First-principles data

According to r2SCAN+rVV10 with HSE06 band edges, an In₄Se₃(100)/PaOBr₃(10-1) heterostructure has a valence band discontinuity ΔEv (positive if higher in the film) of 2.19 eV and a conduction band discontinuity ΔEc (positive if higher in the film) of 0.0111 eV.
At the AM05 level, W2Pt (space group I4/mcm) shows a lowest optical phonon frequency at Γ (imaginary shown as negative) of 83.40 cm^-1.